Crystal	Space group	System	experiment	Functional	Remark	Sommerfeld coefficient [mJ/(mol K²)]
TaFeSi (100) surface	Pnma	t_film = 9.2 Å	-	PBEsol+DMFT	doubtful: the result may owe much to the strain of another method's geometry	12.438
Fe5Ge7	I4mm	-	-	PBEsol+DMFT	-	79.82
V4RhAu3	I4/mmm	on the lattice of Ta4RhAu3	-	PBEsol+DMFT	-	60.440
MgIrRuCoC	Pmmm	-	-	PBEsol+DMFT	-	13.855
HfTiSe2Te2	P3m1	ε_biax = +2% in the (0001) plane, all other strains zero	-	PBEsol+DMFT	-	2.898
Mg3Y3RhAgZn	P-6	-	-	PBEsol+DMFT	-	18.117
VMnGa2	F-43m	on the lattice of VMnAl2	-	PBEsol+DMFT	-	0.900
V2SnPt2S10	Cm	-	-	PBEsol+DMFT	-	55.72
Ba2Rh2Zn	R-3m	-	-	PBEsol+DMFT	-	9.275
NiAuIn2	R3m	-	-	PBEsol+DMFT	-	6.672
HfNb2Sn	P2_1/m	-	-	PBEsol+DMFT	-	9.816
HfTiV2Ge2	I4mm	-	-	PBEsol+DMFT	-	9.924
Ti4Fe	I4/m	at 6 GPa	-	PBEsol+DMFT	-	20.290
V3PdN	Pm-3m	-	-	PBEsol+DMFT	-	17.010
MgPd5	R32	-	-	PBEsol+DMFT	-	10.230
Ti3Ir2Ga3	P-62m	-	-	PBEsol+DMFT	-	6.608
FeInAl2	I4/mmm	-	-	PBEsol+DMFT	-	12.040
NbB	Pnma	-	NbB (Cmcm): Sommerfeld coefficient = 1.55 mJ/(mol K²)	PBEsol+DMFT	-	1.100
Nb2CSb MAX phase	-	-	-	PBEsol+DMFT	-	7.416
Ni2As	P4/nmm	same cell size and shape as Cu2As	-	PBEsol+DMFT	-	11.640
BaMgCoGa2	P4/mmm	-	-	PBEsol+DMFT	-	10.225
V2W	P63/mmc	(10-10) surface, 8.5 Å film	-	PBEsol+DMFT	-	7.068
Ir2RhPt	I-4m2	-	-	PBEsol+DMFT	-	10.436
CoPt6Ni5	Cmmm	-	-	PBEsol+DMFT	-	98.77
Zr6VSb2	P-62m	-	-	PBEsol+DMFT	-	19.017
IrNi2InC	P4/mmm	-	-	PBEsol+DMFT	-	5.625
CoTi2Te4	C2/m	-	-	PBEsol+DMFT	-	26.502
TaTcIrAl (110) surface	F-43m	t_film = 6.5 Å	-	PBEsol+DMFT	-	10.080
HfMnC	P-62m	-	-	PBEsol+DMFT	-	5.028
Nb5Pb	Cmmm	-	-	PBEsol+DMFT	-	14.124
Sr2NbO4 (100) surface	I4/mmm	t_film = 6.0 Å	-	PBEsol+DMFT	-	13.986
ScCu2Co	P4/mmm	same cell size and shape as ScIr2Co	-	PBEsol+DMFT	-	3.548